compound; space group; case; functional; remark; result; measured
NaAlSn₅; Cmc2₁; -; r2SCAN+rVV10; -; "density 5.00 g/cc; E_compound − E_competing phases 30 meV per atom; cohesive energy Ec 3.23 eV per atom; DOS at the Fermi level 0.03 per eV per atom"; -
BaCo2RuO5; P1; -; r2SCAN+U; -; "density 6.17 g/cc; E_compound − E_competing phases 59 meV per atom"; -
LaGa₃O₆; Pbcn; -; r²SCAN; -; "density 6.08 g/cc; cohesive energy Ec 5.42 eV per atom"; -
KDyO2; R-3m; -; GGA-PBEsol; -; "density 6.149 g/cc; average nearest-neighbor distance ⟨dNN⟩ 2.414 angstrom; unit-cell parameter a 3.440 angstrom; c-axis length 18.46 angstrom; average bond length from Dy to its 6 closest atoms 2.296 angstrom"; density = 6.01 g/cm³ (α-NaFeO2 type, X-ray density), a = 3.47, c = 18.57 Å (α-NaFeO2 type, X-ray powder diffraction)
CsPt₄Ge₃; Cmcm; -; r²SCAN; -; "density 9.43 g/cc; E_compound − E_competing phases 175 meV per atom; cohesive energy Ec 4.69 eV per atom; DOS at the Fermi level 0.44 per eV per atom"; -
Ni₅SbTe₇; C2/m; no spin; r2SCAN+rVV10; -; "density 7.89 g/cc; cohesive energy Ec 3.69 eV per atom; DOS at the Fermi level 0.54 per eV per atom"; -
ordered CdTe₀.₈S₀.₂; R3m; -; r2SCAN+rVV10; -; "density 5.62 g/cc; E_compound − E_competing phases 32 meV per atom; cohesive energy Ec 2.50 eV per atom"; -
CaMn₆AlGe₅; Cm; -; r²SCAN; -; density 6.13 g/cc; -
In6Ga; Pbcm; -; r²SCAN; -; "density 7.01 g/cc; cohesive energy Ec 2.45 eV per atom; DOS at the Fermi level 0.41 per eV per atom"; -
Hf₂O₃Se; P2₁/c; -; r2SCAN+rVV10; -; "density 10.24 g/cc; E_compound − E_competing phases 75 meV per atom; cohesive energy Ec 7.31 eV per atom"; -
ordered Hf₀.₅Zr₀.₅I₂Cl; C2; 1 + 1 superlattice; r2SCAN+D3(BJ); -; "density 4.963 g/cc; average nearest-neighbor distance ⟨dNN⟩ 2.705 angstrom; unit-cell parameter a 7.284 angstrom; b 12.40 angstrom; c-axis length 6.285 angstrom; cell angle beta (conventional cell) 90.27 degrees"; -
hcp tin; P6₃/mmc; -; r²SCAN; -; density 7.30 g/cc; Sn (white (β), I41/amd): density = 7.28 g/cm³ (298 K)
amorphous Ge39Te39Se22; -; -; r2SCAN+rVV10; a learned potential made the glass; "density 5.128 g/cc; Young's modulus E 23.850 GPa; average coordination number 2.770; mean bond distance 2.571 angstrom; E_form -0.028 eV per atom"; -
Gd₂Mn₃Cu₉P₇; P-6; -; r²SCAN; -; "density 7.05 g/cc; E_compound − E_competing phases -15 meV per atom; cohesive energy Ec 4.21 eV per atom; DOS at the Fermi level 0.08 per eV per atom"; -
BaCoTe₃; P2₁/c; -; r²SCAN; -; "density 6.11 g/cc; E_compound − E_competing phases 87 meV per atom; cohesive energy Ec 3.58 eV per atom; DOS at the Fermi level 0.38 per eV per atom"; -
ScTiB4; P6/mmm; -; r²SCAN; -; "density 4.07 g/cc; E_compound − E_competing phases 7 meV per atom; cohesive energy Ec 6.58 eV per atom; DOS at the Fermi level 0.22 per eV per atom"; -
MgMoO4; P-1; -; r2SCAN+U; -; "density 3.54 g/cc; E_compound − E_competing phases -51 meV per atom"; -
InAsO₂; R-3m; -; r²SCAN; -; "density 6.315 g/cc; average nearest-neighbor distance ⟨dNN⟩ 2.125 angstrom; unit-cell parameter a 3.231 angstrom; c-axis length 19.35 angstrom; avg. NN distance at the As site (2 neighbors) 2.108 angstrom"; -
Be₈SeO₇; P3m1; -; r²SCAN; -; "density 3.404 g/cc; average nearest-neighbor distance ⟨dNN⟩ 1.687 angstrom; unit-cell parameter a 5.696 angstrom; c-axis length 4.566 angstrom; average bond length from O to its 4 closest atoms 1.700 angstrom; average bond length from Se to its 4 closest atoms 2.044 angstrom"; -
La₂AuSb₄; P-4m2; -; r2SCAN+rVV10; -; "density 7.91 g/cc; E_compound − E_competing phases 22 meV per atom; cohesive energy Ec 4.29 eV per atom; DOS at the Fermi level 0.43 per eV per atom"; -
pyrochlore lutetium titanate; Fd-3m; -; r2SCAN+U; -; "density 7.39 g/cc; E_compound − E_competing phases 11 meV per atom"; density = 7290 kg/m³, or 7.29 g/cm³
europium diselenide; P4/nmm; -; GGA-PBEsol; -; "density 7.395 g/cc; average nearest-neighbor distance ⟨dNN⟩ 2.902 angstrom; unit-cell parameter a 4.027 angstrom; c-axis length 8.581 angstrom; avg. NN distance at the Eu site (9 neighbors) 3.044 angstrom"; -
Ca₂PtSi₃; P6/mmm; -; r²SCAN; -; "density 4.83 g/cc; E_compound − E_competing phases -35 meV per atom; cohesive energy Ec 4.82 eV per atom; DOS at the Fermi level 0.25 per eV per atom"; -